trigonal Sc3Mg2Al intermetallic [P-3m1] by r2SCAN -> absorptive part ε_2 of the interband dielectric function averaged from 800 to 2500 nm 19
hexagonal PaPt3 intermetallic [P63/mmc] by r2SCAN -> absorptive part ε_2 of the interband dielectric function averaged from 800 to 2500 nm 18
tetragonal BaMnGa2Ge (barium manganese gallium germanide) [P4/mmm] by r2SCAN -> absorptive part ε_2 of the interband dielectric function averaged from 800 to 2500 nm 19
cubic Li2AuTl intermetallic [F-43m] by r2SCAN -> absorptive part ε_2 of the interband dielectric function averaged from 800 to 2500 nm 19
orthorhombic ZrTiNi intermetallic [Pnma] by r2SCAN -> absorptive part ε_2 of the interband dielectric function averaged from 800 to 2500 nm 38
tetragonal FeRh4Zn2Sn intermetallic [P4/mmm] by r2SCAN -> absorptive part ε_2 of the interband dielectric function averaged from 800 to 2500 nm 25
tetragonal MgZrIn2 intermetallic [P4/mmm] by r2SCAN -> absorptive part ε_2 of the interband dielectric function averaged from 800 to 2500 nm 17
hexagonal MgZr5In3 intermetallic [P63/mcm] by r2SCAN -> absorptive part ε_2 of the interband dielectric function averaged from 800 to 2500 nm 26
La4BiSe2S [Imma] by r²SCAN+rVV10 -> absorptive part ε_2 of the interband dielectric function averaged from 800 to 2500 nm 13
monoclinic Zr2AlGe (zirconium aluminum germanide) [P21/m] by r2SCAN -> absorptive part ε_2 of the interband dielectric function averaged from 800 to 2500 nm 22
tetragonal TiGa2Al intermetallic [I4/mmm] by r2SCAN -> absorptive part ε_2 of the interband dielectric function averaged from 800 to 2500 nm 17
orthorhombic LaRu2B6 (lanthanum ruthenium boride) [Immm] by r2SCAN -> absorptive part ε_2 of the interband dielectric function averaged from 800 to 2500 nm 32